First-principles data

crystal, symmetry, functional, result
La3UO7, Cmcm, r2SCAN+U, "electrons per atom (filled shells, U 5f) 2.6; band centre from the valence band top (filled shells, U 5f) -1.65 eV; electrons per atom (filled shells, O 2p) 4.7; band centre from the valence band top (filled shells, O 2p) -2.80 eV"
La2ZnO4, Pnma, r²SCAN, "electrons per atom (filled shells, O 2p) 4.9; band centre from the valence band top (filled shells, O 2p) -1.50 eV"
La3Zr, I4/mmm, r²SCAN, "electrons per atom (filled shells, La 5d) 2.5; band centre from the Fermi level (filled shells, La 5d) -1.04 eV; electrons per atom (filled shells, La 4f) 0.1; band centre from the Fermi level (filled shells, La 4f) -0.61 eV; electrons per atom (filled shells, Zr 4d) 2.8; band centre from the Fermi level (filled shells, Zr 4d) -0.84 eV"
Ba2TiPoO6, No. 225, r²SCAN, "electrons per atom (filled shells, Ba 5p) 5.9; band centre from the valence band top (filled shells, Ba 5p) -11.80 eV; electrons per atom (filled shells, Ti 3d) 2.0; band centre from the valence band top (filled shells, Ti 3d) -3.81 eV; electrons per atom (filled shells, Po 6p) 1.6; band centre from the valence band top (filled shells, Po 6p) -5.52 eV"
BaHgUBr6, No. 163, r2SCAN+rVV10, "electrons per atom (filled shells, Ba 5p) 6.0; band centre from the valence band top (filled shells, Ba 5p) -13.12 eV; electrons per atom (filled shells, Hg 5d) 10; band centre from the valence band top (filled shells, Hg 5d) -4.52 eV; electrons per atom (filled shells, U 6d) 2.2; electrons per atom (filled shells, U 5f) 2.9"
KCu(SO4)2, P-1, r²SCAN, "electrons per atom (filled shells, O 2p) 4.8; band centre from the valence band top (filled shells, O 2p) -2.91 eV"
V2Te2O9, No. 43, r²SCAN, "electrons per atom (filled shells, V 3d) 2.9; band centre from the valence band top (filled shells, V 3d) -3.30 eV; electrons per atom (filled shells, Te 5s) 1.4; band centre from the valence band top (filled shells, Te 5s) -7.71 eV; electrons per atom (filled shells, Te 5p) 1.8; band centre from the valence band top (filled shells, Te 5p) -4.12 eV"
UAu2Si2, No. 139, r²SCAN, "electrons per atom (filled shells, U 6d) 2.6; band centre from the Fermi level (filled shells, U 6d) -3.49 eV; electrons per atom (filled shells, U 5f) 3.1; band centre from the Fermi level (filled shells, U 5f) -0.53 eV; electrons per atom (filled shells, Au 5d) 9.6; band centre from the Fermi level (filled shells, Au 5d) -5.80 eV"
TiCoPtIn, No. 216, r²SCAN, "electrons per atom (filled shells, Ti 3d) 2.9; band centre from the Fermi level (filled shells, Ti 3d) -2.33 eV; electrons per atom (filled shells, Co 3d) 7.8; band centre from the Fermi level (filled shells, Co 3d) -2.44 eV; electrons per atom (filled shells, Pt 5d) 8.9; band centre from the Fermi level (filled shells, Pt 5d) -4.23 eV"
Ta4Nb3Mo4, C2/m, r²SCAN, "electrons per atom (filled shells, Ta 5d) 3.9; band centre from the Fermi level (filled shells, Ta 5d) -1.97 eV; electrons per atom (filled shells, Nb 4d) 4.2; band centre from the Fermi level (filled shells, Nb 4d) -1.98 eV; electrons per atom (filled shells, Mo 4d) 5.2; band centre from the Fermi level (filled shells, Mo 4d) -2.06 eV"
Fe2(O2)F5, No. 74, r2SCAN+U, "electrons per atom (filled shells, Fe 3d) 5.7; band centre from the valence band top (filled shells, Fe 3d) -6.62 eV; electrons per atom (filled shells, O 2p) 3.9; band centre from the valence band top (filled shells, O 2p) -6.02 eV; electrons per atom (filled shells, F 2p) 5.7; band centre from the valence band top (filled shells, F 2p) -5.15 eV"
YPtSn4, Cmcm, r²SCAN, "electrons per atom (filled shells, Sn 5p) 2.6; band centre from the Fermi level (filled shells, Sn 5p) -3.44 eV"
ordered TiI0.5Cl2.5, No. 38, r2SCAN+U+rVV10, "electrons per atom (filled shells, Ti 3d) 2.5; band centre from the valence band top (filled shells, Ti 3d) -2.70 eV; electrons per atom (filled shells, I 5p) 5.2; band centre from the valence band top (filled shells, I 5p) -1.80 eV; electrons per atom (filled shells, Cl 3p) 5.4; band centre from the valence band top (filled shells, Cl 3p) -3.46 eV"
Sc2HfRu3Ge3, No. 38, r²SCAN, "electrons per atom (filled shells, Ge 4s) 1.3; band centre from the Fermi level (filled shells, Ge 4s) -9.55 eV; electrons per atom (filled shells, Ge 4p) 3.0; band centre from the Fermi level (filled shells, Ge 4p) -3.50 eV"
MnCu6Ga, No. 187, r²SCAN, "electrons per atom (filled shells, Mn 3d) 5.5; band centre from the Fermi level (filled shells, Mn 3d) -3.50 eV; electrons per atom (filled shells, Cu 3d) 9.8; band centre from the Fermi level (filled shells, Cu 3d) -3.39 eV; electrons per atom (filled shells, Ga 4s) 1.3; band centre from the Fermi level (filled shells, Ga 4s) -7.40 eV"
ScCu2Sn2, I4/mmm, r²SCAN, "electrons per atom (filled shells, Sn 5p) 3.3; band centre from the Fermi level (filled shells, Sn 5p) -3.43 eV"